Simulation summary

Hf2 Se1 Zr1 [Cmcm, orthorhombic]; GGA-PBEsol; cell volume V 314.5 Å³; number of formula units Z 4
TaZnB4 [Pmmm]; MACE-MPA-0 (machine-learned potential) (remark: doubtful: it relaxed to a cell whose proportions differ from the given one's by over 8%); cell volume V 56.38 Å³; number of atoms in the cell 6
I2 Pb1 [Pnma, orthorhombic]; r2SCAN+rVV10; cell volume V (Z = 4) 458.6 Å³
B2 F8 Mg1 [P1, triclinic]; r2SCAN+rVV10; conventional cell volume 114.0 Å³; number of formula units Z 1
sperrylite (PtAs$_2$); optB86b-vdW; unit cell volume (12 atoms) 218.6 Å³
Ge1 In1 [P4/mmm, tetragonal]; r²SCAN; cell volume 44.81 Å³; number of atoms in the cell 2; volume per atom 22.40 Å³
Al3 As2 P1 [P6$_3$mc, hexagonal]; GGA-PBEsol; unit-cell volume (Z = 2) 264.2 Å³
S2 Sn1 Zn1 [Cm, monoclinic]; rVV10 (remark: doubtful: it relaxed to a cell whose proportions differ from the given one's by over 8%); conventional cell volume 184.0 Å³; number of formula units Z 2; volume per atom 23.00 Å³